Computed values

compound, space group, method, result
Ti₂WP₂, P4/mbm, DFT (LDA), cell volume V 135.6 Å³; number of atoms in the cell 10
Hf₄Sn₃, P6/mmm, PET-OMat-S (machine-learned potential), volume of the conventional unit cell 156.4 Å³; number of atoms in the cell 7; volume per atom 22.34 Å³